Computed values

At the r2SCAN+rVV10 level, C15H16AgN3O3S (space group P-1, #2) shows an energy above hull of 181 meV/atom, a cohesive energy of 4.87 eV/atom and a density of 1.85 g/cm³.
At the r2SCAN+rVV10 level, Cs2ZnSe2 (space group Ibam) shows an energy above hull of 0.0 meV/atom, a cohesive energy of 2.99 eV/atom and a density of 4.65 g/cm³.
At the r2SCAN+rVV10 level, trigonal Cs<sub>2</sub>SnAs<sub>2</sub>Te<sub>6</sub> (space group P-3, #147) shows an energy above hull of 49 meV/atom, a cohesive energy of 2.83 eV/atom, a density of 5.01 g/cm³ and a formation energy with spin-orbit coupling of -0.451 eV/atom.
At the r2SCAN+rVV10 level, monoclinic K<sub>2</sub>Li<sub>2</sub>NpSe<sub>4</sub> (space group C2/m, #12) shows an energy above hull of 0.0 meV/atom, a cohesive energy of 3.88 eV/atom, a density of 4.62 g/cm³ and a formation energy with spin-orbit coupling of -1.561 eV/atom.